First-principles data

crystal  space group  case  functional  remark  result
Zn8Pt4Y  I4/mmm, no. 139  -  DFT (r2SCAN)  -  CIELAB lightness 83; a* value 0.00; CIE b* 16; C*ab 16
PF3  I-43d, no. 220  -  HSE06+D3  -  computed direct band gap 7.06 eV; density 1.91 g/cm3; formation energy ΔEcp relative to the most competing phases 31 meV atom⁻¹
PtTe2  P-3m1  -  r2SCAN+rVV10  -  single-layer electron affinity 4.13 eV; monolayer thickness between outermost atomic centers 2.81 Å; single-layer strain on separation from the parent crystal -2.0 %; interlayer spacing in the crystal 5.30 Å; shortest interatomic distance between layers 3.48 Å
AsAt3  R-3, no. 148  -  rev-vdW-DF2  doubtful  electron effective mass 0.28 m₀
Te53Ge34Se13 glass  -  -  r2SCAN+rVV10  a learned potential made the glass  harmonic phonon specific heat at 500 K 0.240 J/(g K); harmonic phonon specific heat at 600 K 0.241 J/(g K)
SnHfS3  Pnma, no. 62  vanadium atom occupying a Hf lattice site  hybrid DFT (HSE06)  -  (0/1-) charge transition level above the VBM 0.20 eV; (0/1-) charge transition level below the CBM 1.47 eV; (1-/2-) charge transition level above the VBM 1.30 eV; (1-/2-) charge transition level below the CBM 0.37 eV
Sn2Pd8P  C2/m, no. 12  -  DFT (r2SCAN)  -  ρλ along the worst axis 28.3 ×10⁻¹⁶ Ω m²
NiRh4Pd  P4/mmm  -  DFT (r2SCAN)  -  optical dielectric constant (real part, 633 nm) -27; imaginary part of the dielectric function at 633 nm 28
Ru6HfP4  P-6m2, no. 187  99Ru Mössbauer parameters  DFT (r2SCAN)  -  mean IS (vs. metallic Ru) -0.42 mm/s
RuRbCs2F6  Fm-3m, no. 225  -  DFT (r2SCAN)  -  Rb quadrupolar coupling constant CQ (absolute value) 2.90 MHz; highest pure quadrupole resonance frequency of rubidium 1.45 MHz; Vzz at the Ru nucleus -24.1 ×10²¹ V/m²; electric field gradient asymmetry η at the ruthenium nucleus 0.00; Ru quadrupolar coupling constant CQ (absolute value) 268 MHz; highest pure quadrupole resonance frequency of ruthenium 80.4 MHz
TaV2Ga2  C2/m  -  DFT (r2SCAN)  -  shortest V–Ga bond length 2.63 Å; shortest Ta–V bond length 2.66 Å
CdCN2  R-3m, no. 166  -  DFT (r2SCAN)  -  Fröhlich polaron binding energy Ep (hole) 132 meV; binding energy Eb of the Frohlich electron polaron 106 meV
Al6NiFe5  Cmmm, no. 65  -  DFT (r2SCAN)  -  volume 13 Å3/atom
TiAgCsF6  P312, no. 149  -  DFT (r2SCAN)  -  E_above_hull 30 meV atom⁻¹; cohesive energy 4.55 eV/atom; density 3.60 g/cm3
Tl2Pu3TeO12  P-1  -  r2SCAN+U  -  mean Bader charge on thallium atoms 0.80 e; mean Bader charge on plutonium atoms 2.66 e; mean Bader charge on tellurium atoms 3.44 e; mean Bader charge on oxygen atoms -1.09 e
PuZnSrO5  C2/c, no. 15  -  DFT (r2SCAN)  -  energy separation to the next valence band of the same spin 0.01 eV